Computed values

compound & symmetry & case & method & remark & result \\
\hline
full-Heusler Co2FeAl & - & -3% biaxial strain in the (001) plane, other dimensions held & DFT (r2SCAN) & - & lowest optical-branch frequency at the BZ center (negative for an imaginary mode) 280.4 cm-1 \\
MnFe2Pt3 & P4/mmm & - & PET-OMat-S (machine-learned potential) & not the ground state & lowest optical-branch frequency at the BZ center (negative for an imaginary mode) 72.86 cm-1 \\
TiMo2Al9 & No. 69 & - & hybrid DFT (HSE06) & - & lowest optical-branch frequency at the BZ center (negative for an imaginary mode) 121.4 cm-1 \\
RaSr2Se3 & P-3m1 & +2% biaxial strain in the (11-20) plane & DFT (r2SCAN) & - & lowest optical-branch frequency at the BZ center (negative for an imaginary mode) 53.21 cm-1; direction-averaged optical dielectric constant 4.668; long-wavelength index of refraction (isotropic average) 2.161 \\
MnCoAl & No. 129 & - & DFT (PBEsol) & - & lowest optical-branch frequency at the BZ center (negative for an imaginary mode) 153.6 cm-1 \\
full-Heusler NbFe2Al & - & - & DFT (PBEsol) & - & lowest optical-branch frequency at the BZ center (negative for an imaginary mode) 235.8 cm-1; lattice thermal conductivity at 300 K, averaged over x, y and z 41.95 W m⁻¹ K⁻¹; isotopically pure lattice thermal conductivity κ_pure at 300 K, averaged over x, y and z 44.45 W m⁻¹ K⁻¹ \\
AcLuTe3 & No. 63 & - & HISS & - & lowest optical-branch frequency at the BZ center (negative for an imaginary mode) 42.75 cm-1 \\
SrPdP & No. 109 & -0.5% uniaxial strain along [100] & hybrid DFT (HSE06) & - & lowest optical-branch frequency at the BZ center (negative for an imaginary mode) 93.03 cm-1 \\
SrLi2Al3 & No. 191 & - & SG4 & - & lowest optical-branch frequency at the BZ center (negative for an imaginary mode) 114.1 cm-1 \\
TaNbGe & No. 69 & +2% uniaxial strain along [001], other dimensions held & DFT (PBEsol) & - & lowest optical-branch frequency at the BZ center (negative for an imaginary mode) 85.21 cm-1 \\
BaLaPd2P2 & No. 164 & at 6 GPa & hybrid DFT (HSE06) & - & lowest optical-branch frequency at the BZ center (negative for an imaginary mode) 78.34 cm-1 \\
SrMg3Cu2 & No. 191 & - & PET-OMat-S (machine-learned potential) & - & lowest optical-branch frequency at the BZ center (negative for an imaginary mode) 76.44 cm-1 \\
In2Al5As6Sb & No. 160 & - & MACE-MPA-0+D3(BJ) (machine-learned potential) & - & lowest optical-branch frequency at the BZ center (negative for an imaginary mode) 26.65 cm-1 \\
Ga2SiSe & No. 122 & - & DFT (r2SCAN) & - & lowest optical-branch frequency at the BZ center (negative for an imaginary mode) 74.21 cm-1; direction-averaged optical dielectric constant 11.05; long-wavelength index of refraction (isotropic average) 3.324 \\
In2Ga3P3Sb2 & No. 160 & - & DFT (r2SCAN) & - & lowest optical-branch frequency at the BZ center (negative for an imaginary mode) 30.20 cm-1 \\
ScTaO4 & No. 65 & - & hybrid DFT (HSE06) & doubtful: two programs disagree under PBEsol & lowest optical-branch frequency at the BZ center (negative for an imaginary mode) 20.45 cm-1 \\
WIrTiAl & No. 216 & on the lattice of NbIrTiAl & hybrid DFT (HSE06) & - & lowest optical-branch frequency at the BZ center (negative for an imaginary mode) 89.10 cm-1 \\
CdGaSbSe & No. 160 & - & DFT (PBEsol) & - & lowest optical-branch frequency at the BZ center (negative for an imaginary mode) 38.53 cm-1 \\
LiRhF4 & No. 65 & -1.2% uniaxial strain along [010] & DFT (r2SCAN) & - & lowest optical-branch frequency at the BZ center (negative for an imaginary mode) 56.38 cm-1 \\
IrN2 & P21/c & +1.2% uniaxial strain along [010] & SevenNet-l3i5 (machine-learned potential) & - & lowest optical-branch frequency at the BZ center (negative for an imaginary mode) 117.1 cm-1 \\
Cd2NiC10N4O8H14Cl4 & P-1 & - & DFT (PBEsol) & - & lowest optical-branch frequency at the BZ center (negative for an imaginary mode) 47.28 cm-1 \\
CaMnSi2O6 & No. 148 & -1% uniaxial strain along [11-20] & DFT (r2SCAN) & - & lowest optical-branch frequency at the BZ center (negative for an imaginary mode) 139.5 cm-1 \\
Zn5SSe4 & No. 160 & - & DFT (PBEsol) & - & lowest optical-branch frequency at the BZ center (negative for an imaginary mode) 37.88 cm-1; lattice thermal conductivity at 300 K, averaged over x, y and z 14.04 W m⁻¹ K⁻¹; lattice thermal conductivity κ⊥ (normal to c) at 300 K 14.99 W m⁻¹ K⁻¹; isotopically pure lattice thermal conductivity κ_pure at 300 K, averaged over x, y and z 14.62 W m⁻¹ K⁻¹ \\
Bi2OS2 & Ibam & +1.5% shear strain between [100] and [001] & DFT (r2SCAN) & - & lowest optical-branch frequency at the BZ center (negative for an imaginary mode) -67.68 cm-1; direction-averaged optical dielectric constant 10.67; long-wavelength index of refraction (isotropic average) 3.266 \\
NiAs-type ScTe & - & - & DFT (PBEsol) & - & lowest optical-branch frequency at the BZ center (negative for an imaginary mode) 119.8 cm-1 \\
Sn2Ge2SSe3 & No. 6 & +3% biaxial strain in the (001) plane & r2SCAN+rVV10 & - & lowest optical-branch frequency at the BZ center (negative for an imaginary mode) 38.66 cm-1 \\
ZrNiCuAl & No. 186 & - & EAM (force field) & - & lowest optical-branch frequency at the BZ center (negative for an imaginary mode) 88.63 cm-1 \\
hexagonal InGaO3 & - & -0.75% uniaxial strain along [11-20] & DFT (r2SCAN) & - & lowest optical-branch frequency at the BZ center (negative for an imaginary mode) 86.22 cm-1; direction-averaged optical dielectric constant 4.086; long-wavelength index of refraction (isotropic average) 2.021 \\
Ta2ZrTiSi4 & No. 6 & - & PET-OMAD-S (machine-learned potential) & - & lowest optical-branch frequency at the BZ center (negative for an imaginary mode) 115.1 cm-1 \\
Ga2Al2As3Sb & C2 & -1% biaxial strain in the (001) plane & DFT (r2SCAN) & - & lowest optical-branch frequency at the BZ center (negative for an imaginary mode) 80.54 cm-1 \\
MgHg2Zn2Te5 & No. 160 & - & DFT (r2SCAN) & - & lowest optical-branch frequency at the BZ center (negative for an imaginary mode) 17.93 cm-1 \\
Al2BiSe & No. 166 & - & rev-vdW-DF2 & - & lowest optical-branch frequency at the BZ center (negative for an imaginary mode) 55.90 cm-1 \\